Mn2CoSn in Imm2 by r2SCAN -> mean Bader charge on manganese atoms 0.33 e, mean Bader charge on cobalt atoms -0.30 e, mean Bader charge on tin atoms -0.37 e